Simulation summary

According to r2SCAN, Al₄CuRu₃ in Pmmm has an absorptive part of the interband relative permittivity at 3 eV of 9.8 and an absorptive part of the interband relative permittivity at 5 eV of 7.6.
At the r2SCAN level, PtLa in Pnma shows an absorptive part of the interband relative permittivity at 3 eV of 14 and an absorptive part of the interband relative permittivity at 5 eV of 9.1.